DFT results

Calculations on trigonal CdPb2S3 (P-3m1, no. 164) with r²SCAN yield a magnetic moment of 0.00 μB per atom. With rSCAN, we obtain for tetragonal CuAu2Si (P4/mmm, no. 123) a density of states within about 0.2 eV of the Fermi level of 0.281 states/eV per atom and a mean Fermi velocity of 9.856 10⁵ m/s. Calculations on Ta2FePdSn2 (I-42d) with r2SCAN + SOC yield a valence spin splitting of 34 meV, a valence spin splitting coefficient α of 0.17 eV Å and a conduction spin splitting of 7 meV. With r²SCAN, we obtain for CaIrZnAl (Cmc21) a width of hyperbolic range of 0.00 eV and a mean interband ε2 from 800 to 2500 nm of 33.